Simulation summary

K₂InTiCl₆ (space group P1̄) was studied in r²SCAN+U+rVV10, where its volume per atom equals 28 Å^3/atom. Within r²SCAN+rVV10, Sc₃Zr₂Bi₃ (space group P6₃/mcm) is found to have a volume per atom of 24 Å^3/atom.